First-principles data

Q: What does HSE06 + spin-orbit coupling give for conduction-band electrons in Al2SiTe (space group No. 122)?
A: The S (600 K, doping 1e+18 cm⁻³) is -579 uV/K, the S (600 K, doping 1e+19 cm⁻³) is -382 uV/K, the S (600 K, doping 1e+20 cm⁻³) is -195 uV/K and the S (600 K, doping 1e+21 cm⁻³) is -66 uV/K.

Task: estimate the r2SCAN+rVV10 result for BaSr2S3 (barium strontium sulfide) (space group No. 164) (at 300 kelvin).
Answer: κ_L along a 5.9 W/(m K), phonon thermal conductivity along b 5.9 W/(m K) and lattice part of the thermal conductivity along c 5.8 W/(m K)

Task: estimate the r2SCAN result for Na2PaIrO6 (sodium protactinium iridium oxide) (space group No. 12).
Answer: per-atom electron population of the occupied Pa(6d) states 1.7, centre of gravity of the occupied Pa 6d states with respect to the Fermi energy -4.36 eV, per-atom electron population of the occupied Pa(5f) states 1.6, centre of gravity of the occupied Pa 5f states with respect to the Fermi energy -3.07 eV, per-atom electron population of the occupied Ir(5d) states 6.3 and centre of gravity of the occupied Ir 5d states with respect to the Fermi energy -4.48 eV

Q: What does HSE06 give for Fr2AuAs (francium gold arsenide) (space group No. 63)?
A: The computed lowest direct bandgap is 1.29 eV, the computed SOC-corrected band gap is 1.25 eV and the computed E_g^dir (with SOC) is 1.28 eV.

Q: What does r2SCAN with HSE06 band edges give for a Sb monovacancy in α-silver antimony sulfide (space group No. 15) (in the growth limit that most favours this defect) (remark: further charges may be stable)?
A: The defect formation energy ΔH_D,q (q = +1, E_F = E_V) is 0.62 eV, the defect formation energy ΔH_D,q (q = -1, E_F = E_V) is 2.00 eV and the defect formation energy ΔH_D,q (q = -3, E_F = E_V) is 4.46 eV.

Task: estimate the r2SCAN result for a neutral Al monovacancy in Zr4Al3C6 (zirconium aluminum carbide) (space group No. 194) (Wyckoff 4f, x = 1/3, y = 2/3, z = 0.69, aluminum-rich growth).
Answer: formation energy E_f 3.1 eV

Task: estimate the r2SCAN+U result for CrNb2O6 (chromium niobium oxide) (space group No. 136).
Answer: E_form -2.8 eV per atom

Q: What does r2SCAN give for BaSr3Si2 (barium strontium silicide) (space group No. 26)?
A: The m_h* (∥ a) is 0.13 m0, the effective mass of holes in the c direction is 1.3 m0 and the b-axis hole mass m_h,b is 1.9 m0.